Simulation summary

| Formula | Space group | Functional | Result |
|---|---|---|---|
| CoNi3Rh3 | P63/m | r2SCAN | ρλ figure of merit along the worst transport axis 11.6 ×10⁻¹⁶ Ω m²; spin polarisation of the current 42 % |
| Y3Al4Sn2 | C2/m, No. 12 | r2SCAN | ρλ figure of merit along the worst transport axis 31.7 ×10⁻¹⁶ Ω m² |
| Mn3Ni12Ge | P4/mmm, No. 123 | r2SCAN | ρλ figure of merit along the worst transport axis 16.0 ×10⁻¹⁶ Ω m²; spin polarisation of the current 59 % |
| Sr3Pt5In6 | Pmmn, No. 59 | r2SCAN | ρλ figure of merit along the worst transport axis 46.9 ×10⁻¹⁶ Ω m² |